La2MnCoSn2 in P-4m2 / r2SCAN (remark: another spin order may be lower) / total magnetic moment per formula unit: 5.62 μB
Mn2Co4Ga2C in I4/mmm / PBEsol+SOC / total magnetic moment per formula unit: 7.59 μB
Zr4CrN5 in R-3m / HSE06 (remark: another spin order may be lower) / total magnetic moment per formula unit: 2.50 μB
SrCdO2 in R-3m / r2SCANh / total magnetic moment per formula unit: 0.00 μB
KNi5 in P6/mmm / r2SCAN / total magnetic moment per formula unit: 3.44 μB
Sc2Cr4Ga3C3 in C2/c / r2SCAN / total magnetic moment per formula unit: 0.00 μB
BaRuAsO6 in P312 / LDA (VWN) (remark: not the ground state) / total magnetic moment per formula unit: 2.31 μB
Hf2TaMoS4Se4 in C2/m / r2SCAN+D3(BJ) (remark: not the ground state) / total magnetic moment per formula unit: 2.82 μB
Fe3Cu3Sb2As in P-6 / PBEsol (remark: not the ground state) / total magnetic moment per formula unit: 7.53 μB
TmMn4Si2 in Cmmm / r2SCAN (remark: 4f moments left out) / total magnetic moment per formula unit: 0.00 μB
Cs2LaReO6 in Fm-3m / PBE / total magnetic moment per formula unit: 0.00 μB
boron antimonide in F-43m / HSEsol / total magnetic moment per formula unit: 0.00 μB
Sr3CaMn2O6 in Cm / r2SCAN (remark: another spin order may be lower) / total magnetic moment per formula unit: 7.58 μB
AcSn3 in I4/mmm / r2SCAN / total magnetic moment per formula unit: 0.00 μB
TiBe2P2 in P6_3/mmc / r2SCAN / total magnetic moment per formula unit: 0.00 μB
CaMg(TeO3)2 in R3 / PBE / total magnetic moment per formula unit: 0.00 μB
CaPtOF2 in Ama2 / r2SCAN / total magnetic moment per formula unit: 0.00 μB
Mn4Fe2AlGa in Pmmm / PBEsol (remark: another spin order may be lower) / total magnetic moment per formula unit: 10.94 μB
LuScAl2O6 in Pmc2_1 / r2SCAN / total magnetic moment per formula unit: 0.00 μB
Li2TaO3 in Immm / r2SCAN+rVV10 / total magnetic moment per formula unit: 0.00 μB
Ru5Co3Ni2 in Cmmm / revPBE (remark: another spin order may be lower) / total magnetic moment per formula unit: 3.93 μB
CrWN2 in P-62m / rSCAN (remark: another spin order may be lower) / total magnetic moment per formula unit: 1.89 μB
NiPd2O3 in C2/c / r2SCAN+U / total magnetic moment per formula unit: 0.00 μB
aluminum sulfide in R-3c / r2SCAN / total magnetic moment per formula unit: 0.00 μB
Co3Ag4Cu in P2/m / MS1 (remark: another spin order may be lower) / total magnetic moment per formula unit: 6.16 μB
CaLu4Au5 in Cmcm / r2SCAN / total magnetic moment per formula unit: 0.00 μB
Mn16CoNi3Bi8 in P422 / r2SCAN / total magnetic moment per formula unit: 63.14 μB
LaPaO4 in I4_1/amd / HSE06 / total magnetic moment per formula unit: 0.00 μB
Ba4TiV2O10 in I4/mmm / r2SCAN (remark: another spin order may be lower) / total magnetic moment per formula unit: 2.01 μB
Cs2MnTiBr6 in P4/mmm / r2SCAN+U+rVV10 / total magnetic moment per formula unit: 0.00 μB
BaBiO2Br in I4mm / r2SCAN / total magnetic moment per formula unit: 0.00 μB
neptunium diarsenide in P4/nmm / LDA (remark: other calculations of this phase find no net moment) / total magnetic moment per formula unit: 2.87 μB